Calculated properties

[r2SCAN] LaScIn2N4 (space group C2/m): mean distance between the lanthanum site and the 6 closest atoms = 2.505 Å